Calculated properties

1. NiLiSbO4 (Pmc21): r2SCAN+U volume of the unit cell (Z = 4) 297.4 Å³
2. Nb3N2 (P63/mcm): DFT-r2SCAN volume of the unit cell (Z = 4) 249.4 Å³
3. Sc2AlN3 (I4/mmm): DFT (LDA) volume of the unit cell 121.1 Å³, number of formula units Z 2, volume per atom 10.09 Å³
4. CuSc4Mg3 (P4/mmm): DFT-HSE06 volume of the unit cell (Z = 1) 175.0 Å³
5. Pd3Fe (I4/mmm): DFT-r2SCAN volume of the unit cell 115.1 Å³, number of atoms in the cell 8, volume per atom 14.39 Å³
6. LaAsTe (I4/mmm): DFT-PBE volume of the unit cell (12 atoms) 342.0 Å³
7. wurtzite ZnTe (P63mc): PET-OMAD-S (machine-learned potential) volume of the unit cell 112.1 Å³, number of atoms in the cell 4
8. RuMnCaSi2 (I-4m2): DFT-PBEsol volume of the unit cell (Z = 2) 161.5 Å³
9. HfFe2SrO6 (R32): DFT-r2SCAN volume of the unit cell (hexagonal axes, 30 atoms) 345.3 Å³
10. Al2PdAgTa2 (C2/m): DFT-HSE06 volume of the unit cell (12 atoms) 190.5 Å³
11. Mg2Pd2InGa (Pmc21): DFT-r2SCAN volume of the unit cell 212.2 Å³, number of atoms in the cell 12, volume per atom 17.68 Å³
12. InAg2Au (P-6m2): DFT-PBEsol volume of the unit cell 72.71 Å³, number of formula units Z 1, volume per atom 18.18 Å³
13. Sn2Cd2S3Te (Amm2): DFT (LDA) volume of the unit cell 369.7 Å³, number of formula units Z 2
14. MnTl3O6 (R-3): DFT-r2SCAN volume of the unit cell (hexagonal axes) 817.2 Å³, number of formula units Z 6, volume per atom 13.62 Å³
15. ScSrSb (P4/nmm): r2SCAN+rVV10 volume of the unit cell 179.0 Å³, number of formula units Z 2
16. Ca4O3 (P-43m): BEEF-vdW volume of the unit cell 153.8 Å³, number of atoms in the cell 7